Calculated properties

- LiIn₃As₂S₂ (P-4m2): BEEF-vdW (remark: doubtful: the result may have an error that comes from the set-up or the analysis) minimum optical phonon frequency ω_min at the Γ point (imaginary modes negative) -107.8 cm-1